DFT results

r2SCAN+rVV10 gives HgI2 on In2Se3-tet an interfacial binding energy (E$_b$) of 9.15 meV/Å², a d$_{interlayer}$ of 3.612 Å and an interface dipole barrier of 0.018 eV.